Calculated properties

crystal	symmetry	method	remark	result
C₁₆H₃₂Cl₂Ga₂N₂O₂	P1̄	HSE06	-	calculated band gap 3.89 eV
Hg₂CuBSe₄(110)	I4̄2m	r²SCAN+rVV10	perhaps lowered by a distortion	surface energy 0.39 J/m²